NiReB (space group Pnma) | r2SCAN | formation energy -0.25 eV atom⁻¹
Ga2Rh4MnCr (space group P4/mmm) | r2SCAN | formation energy -0.60 eV atom⁻¹
SnPt4Sr2GeSi2 (space group P-4m2), superlattice period 1 + 1 | HSE06 (remark: doubtful: it includes the strain energy of another functional's geometry) | formation energy -0.93 eV atom⁻¹
V4In2CN (space group P-3m1) | HSE06 (remark: doubtful: it includes the strain energy of another functional's geometry) | formation energy -0.55 eV atom⁻¹
Rb3BrI2 (space group P-3m1) | r2SCAN | formation energy -1.92 eV atom⁻¹
Al4N2AsSb (space group Pmm2) | WC (remark: doubtful: it includes the strain energy of another functional's geometry) | formation energy -0.47 eV atom⁻¹
Pd3Sb2S2 (space group I213) | r2SCAN | formation energy -0.36 eV atom⁻¹
Os2Si3 (osmium sesquisilicide) (space group Pbcn) | optB88-vdW | formation energy -0.34 eV atom⁻¹; vs expt.: formation enthalpy -49.5 kcal/mol, or -0.429 eV/atom (298 K)
BiIn2Se (space group P4/mmm) | RPA@r2SCAN | formation energy -0.23 eV atom⁻¹
Ge2N (space group Pm) | r2SCAN | formation energy 0.00 eV atom⁻¹
TlSr6Ag3Te14 (space group P63/mcm) | r2SCAN+rVV10 | formation energy -1.05 eV atom⁻¹
C4H8N2O4 (space group Pbca) | r2SCAN+rVV10 | formation energy -0.59 eV atom⁻¹
Ni2BiBP2O10 (space group P21/m) | r2SCAN+U | formation energy -2.13 eV atom⁻¹
Cu2Sc3Mg (space group P4/mmm) | OFR2 | formation energy -0.20 eV atom⁻¹
Zn2Cd3Se4Te (space group Imm2) | r2SCAN+D3(BJ)-ATM+SOC | formation energy -0.71 eV atom⁻¹
InAgAuCu (space group Pmm2), superlattice period 1 + 1 | PBEsol | formation energy -0.05 eV atom⁻¹